Sn$_{5}$TeS$_{4}$ (Cmc2$_{1}$, #36), temperature: 600, bands: hse06, carriers: holes, doping: 19 by AMSET without the carriers' screening of phonons (r²SCAN's bands fitted to HSE06's, with spin-orbit coupling) -> p-type Seebeck coefficient S (10¹⁹ cm⁻³, 600 K, AMSET) 395 μV/K, p-type PF_max (AMSET, 600 K) 8.3 μW/(cm K²), maximum p-type power factor along the best axis at 600 K from AMSET 11.8 μW/(cm K²), AMSET peak σS² along the most favorable axis divided by σS² along the least favorable axis at equal p-type doping and 600 K 2.0, ZT_max (p-type, T = 600 K, κ$_{ph}$ assumed) 0.41